Crystal	Symmetry	Functional	Result
monoclinic HfZrSn₄S₈Se₄	Cm, monoclinic	PBE+D3(BJ)	volume of the conventional unit cell 835.4 Å³; number of atoms in the cell 36
orthorhombic Sc₂CuGa₃	Pmm2, orthorhombic	DFT (r2SCAN)	cell volume (6 atoms) 102.0 Å³